Calculated properties

[DFT (r2SCAN)] Ag2BiAlS4 (Pmn2_1, orthorhombic), for T = 300 K: median speed (heat carriers along the best direction) = 1.4 km/s, median lifetime (heat carriers along the best direction) = 6.7 ps
[DFT (r2SCAN)] NdZnSbO (P4/nmm, tetragonal), for T = 600 K: median speed (heat carriers along the worst direction) = 1.7 km/s, median lifetime (heat carriers along the worst direction) = 13 ps
[r2SCAN+rVV10] MgGa2Se4 (R-3m, rhombohedral), for T = 300 K: median speed (heat carriers along the worst direction) = 1.6 km/s, median lifetime (heat carriers along the worst direction) = 110 ps
[r2SCAN+rVV10] YAuTe2 (R3m, rhombohedral), for T = 300 K: median speed (heat carriers along the worst direction) = 0.93 km/s, median lifetime (heat carriers along the worst direction) = 100 ps
[r2SCAN+U] AgNiFeF6 (P-31c, trigonal), for T = 300 K: median speed (heat carriers along the worst direction) = 1.2 km/s, median lifetime (heat carriers along the worst direction) = 4.4 ps
[DFT (r2SCAN)] Li2MgGeO4 (Pmn2_1, orthorhombic), for T = 600 K: median speed (heat carriers along the worst direction) = 2.5 km/s, median lifetime (heat carriers along the worst direction) = 8.1 ps
[r2SCAN+rVV10] RbFe2Se3 (Cmcm, orthorhombic), for T = 600 K: median speed (heat carriers along the worst direction) = 1.1 km/s, median lifetime (heat carriers along the worst direction) = 4.6 ps
[DFT (r2SCAN)] BaYAgS3 (Cmcm, orthorhombic), for T = 600 K: median speed (heat carriers along the best direction) = 2.0 km/s, median lifetime (heat carriers along the best direction) = 2.5 ps
[DFT (r2SCAN)] YMoN3 (Cmcm, orthorhombic), for T = 300 K: median speed (heat carriers along the best direction) = 2.9 km/s, median lifetime (heat carriers along the best direction) = 10 ps
[r2SCAN+rVV10] ordered Sn0.5Ge0.5Se (Pmc2_1, orthorhombic), for T = 300 K: median speed (heat carriers along the best direction) = 1.2 km/s, median lifetime (heat carriers along the best direction) = 8.1 ps
[DFT (r2SCAN)] Ge3O4 (P4_2/mbc, tetragonal), for T = 300 K: median speed (heat carriers along the worst direction) = 2.4 km/s, median lifetime (heat carriers along the worst direction) = 25 ps
[DFT (r2SCAN)] RbCr3S3 (P6_3/m, hexagonal), for T = 600 K: median speed (heat carriers along the worst direction) = 1.3 km/s, median lifetime (heat carriers along the worst direction) = 7.8 ps
[DFT (r2SCAN)] RbLaO2 (R-3m, rhombohedral), for T = 600 K: median speed (heat carriers along the worst direction) = 1.6 km/s, median lifetime (heat carriers along the worst direction) = 4.0 ps
[r2SCAN+rVV10] InSbSe (Cm, monoclinic), for T = 300 K: median speed (heat carriers along the worst direction) = 0.82 km/s, median lifetime (heat carriers along the worst direction) = 44 ps
[DFT (r2SCAN)] KBPO4F (Cc, monoclinic), for T = 300 K: median speed (heat carriers along the best direction) = 2.4 km/s, median lifetime (heat carriers along the best direction) = 1.5 ps
[r2SCAN+rVV10] InTe2Se (P21/m), at 300 K: median speed (heat carriers along the worst direction) = 0.86 km/s, median lifetime (heat carriers along the worst direction) = 17 ps
[r2SCAN+U] quadruple perovskite LaCu3Fe4O12, for T = 300 K: median speed (heat carriers) = 3.7 km/s
[r2SCAN+rVV10] BaAu2SnS4 (I222, orthorhombic), for T = 300 K: median speed (heat carriers along the worst direction) = 0.92 km/s, median lifetime (heat carriers along the worst direction) = 11 ps
[r2SCAN+rVV10] RbSb2 (C2/m, monoclinic), for T = 600 K: median speed (heat carriers along the best direction) = 1.1 km/s, median lifetime (heat carriers along the best direction) = 2.7 ps
[r2SCAN+U+rVV10] α-VO(SO4) (P4/n), at 600 K: median speed (heat carriers along the best direction) = 2.9 km/s, median lifetime (heat carriers along the best direction) = 3.7 ps
[r2SCAN+rVV10] HfSe3 (P21/m), at 600 K: median speed (heat carriers along the best direction) = 1.9 km/s, median lifetime (heat carriers along the best direction) = 7.7 ps
[r2SCAN+rVV10] Ba2InBiO (P2_1/m, monoclinic), for T = 300 K: median speed (heat carriers along the worst direction) = 1.0 km/s, median lifetime (heat carriers along the worst direction) = 18 ps
[DFT (r2SCAN)] SrGa2S4 (Cccm, orthorhombic), for T = 600 K: median speed (heat carriers along the worst direction) = 1.8 km/s, median lifetime (heat carriers along the worst direction) = 7.4 ps
[DFT (r2SCAN)] SrGe4O9 (P321, trigonal), for T = 600 K: median speed (heat carriers along the best direction) = 1.7 km/s, median lifetime (heat carriers along the best direction) = 0.78 ps